DFT results

Task: estimate the r2SCAN meta-GGA result for InS (R3m).
Answer: single-crystal elastic constant C11 78.9 GPa, single-crystal elastic constant C12 30.8 GPa, single-crystal elastic constant C13 9.8 GPa, single-crystal elastic constant C33 19.9 GPa, single-crystal elastic constant C44 12.3 GPa and single-crystal elastic constant C14 2.2 GPa

Q: What does r2SCAN+U give for Cr3(PO4)2 (P21/c)?
A: The single-crystal elastic constant C44 is 33.5 GPa, the single-crystal elastic constant C55 is 29.2 GPa, the single-crystal elastic constant C66 is 60.9 GPa, the single-crystal elastic constant C15 is 1.0 GPa, the single-crystal elastic constant C25 is -1.1 GPa and the single-crystal elastic constant C35 is 11.8 GPa.

Q: What does r2SCAN meta-GGA give for La1 Ni4 Sb12 (Im-3)?
A: The single-crystal elastic constant C11 is 130 GPa, the single-crystal elastic constant C12 is 53.5 GPa and the single-crystal elastic constant C44 is 21.7 GPa.

Task: estimate the r2SCAN meta-GGA result for Co2 Mg3 Sc4 (P2/m).
Answer: single-crystal elastic constant C11 76.0 GPa, single-crystal elastic constant C12 38.2 GPa, single-crystal elastic constant C13 44.3 GPa, single-crystal elastic constant C22 92.8 GPa, single-crystal elastic constant C23 40.0 GPa and single-crystal elastic constant C33 78.7 GPa

Task: estimate the r2SCAN+rVV10 result for LaY2Bi3 (P-3m1).
Answer: single-crystal elastic constant C11 101 GPa, single-crystal elastic constant C12 29.5 GPa, single-crystal elastic constant C13 42.7 GPa, single-crystal elastic constant C33 88.2 GPa, single-crystal elastic constant C44 48.5 GPa and single-crystal elastic constant C14 18.6 GPa

Q: What does r2SCAN meta-GGA give for C3 Ta2 Ti2 (C2/m)?
A: The single-crystal elastic constant C11 is 435 GPa, the single-crystal elastic constant C12 is 145 GPa, the single-crystal elastic constant C13 is 136 GPa, the single-crystal elastic constant C22 is 482 GPa, the single-crystal elastic constant C23 is 115 GPa and the single-crystal elastic constant C33 is 400 GPa.

Q: What does r2SCAN+rVV10 give for PuCl4F (I4/m)?
A: The single-crystal elastic constant C11 is 14.2 GPa, the single-crystal elastic constant C12 is 6.8 GPa, the single-crystal elastic constant C13 is 8.4 GPa, the single-crystal elastic constant C33 is 128 GPa, the single-crystal elastic constant C44 is 9.9 GPa and the single-crystal elastic constant C66 is 8.7 GPa.

Q: What does r2SCAN+rVV10 give for Au1 K5 O2 Se1 (P4/mmm)?
A: The single-crystal elastic constant C11 is 54.4 GPa, the single-crystal elastic constant C12 is 8.3 GPa, the single-crystal elastic constant C13 is 15.7 GPa, the single-crystal elastic constant C33 is 77.4 GPa, the single-crystal elastic constant C44 is 8.2 GPa and the single-crystal elastic constant C66 is 9.5 GPa.

Q: What does r2SCAN+rVV10 give for Mn1 S4 Si1 (C2/m)?
A: The single-crystal elastic constant C11 is 36.1 GPa, the single-crystal elastic constant C12 is 17.4 GPa, the single-crystal elastic constant C13 is 34.8 GPa, the single-crystal elastic constant C22 is 181 GPa, the single-crystal elastic constant C23 is 28.2 GPa and the single-crystal elastic constant C33 is 132 GPa.

Task: estimate the r2SCAN meta-GGA result for Ga3 La2 Ru2 (P-1).
Answer: single-crystal elastic constant C45 -1.0 GPa, single-crystal elastic constant C46 1.7 GPa and single-crystal elastic constant C56 -13.9 GPa

Q: What does r2SCAN meta-GGA give for Mn2 Rh3 Zn1 (Cmmm)?
A: The single-crystal elastic constant C44 is 113 GPa, the single-crystal elastic constant C55 is 115 GPa and the single-crystal elastic constant C66 is 37.6 GPa.

Q: What does r2SCAN meta-GGA give for K3 O12 S3 Yb1 (Cc)?
A: The single-crystal elastic constant C46 is -1.5 GPa.